First-principles data

1. Cd2ZnMg3Cl6 (#12): PBEsol (remark: doubtful: it relaxed to a cell whose proportions differ from the given one's by over 8%) volume of the unit cell (24 atoms) 624.5 Å³